When BaCaCo2O5 (space group P4mm) is calculated with r²SCAN+U, the net magnetization is 0.13 μB per atom.
We ran r²SCAN on tetragonal ordered Ba0.5Sr0.5Si2 (space group I-4m2, no. 119) and found that its enthalpy of formation is -0.39 eV/atom.